With r²SCAN+rVV10, we obtain for Fe4PtPdNi2 (Cmmm) a density of states within about 0.2 eV of the Fermi energy of 0.618 states/eV per atom, a spin polarization near EF of -55.61 %, a modulus of rigidity (Hill average) of 79.00 GPa, a Young's modulus (Voigt–Reuss–Hill average) of 209.6 GPa, a maximum site-projected spin moment of 3.116 Bohr magnetons and an orbital contribution to the magnetic moment of the most magnetic element of 0.052 Bohr magnetons.